Computed values

Formula, Space group, Theory, Result
FeSi2, Cmce, r2SCAN meta-GGA, cell volume 586.6 Å³; number of formula units Z 16
Si2H6Se, P42nm, r2SCAN+D4, cell volume V (Z = 2) 295.6 Å³
CrB-type scandium monosilicide, Cmcm, r2SCAN meta-GGA, unit cell volume (8 atoms) 144.6 Å³
vacancy-ordered double perovskite cesium hexabromostannate(IV), Fm-3m, PET-OMat-S (machine-learned potential), unit-cell volume (36 atoms) 1434 Å³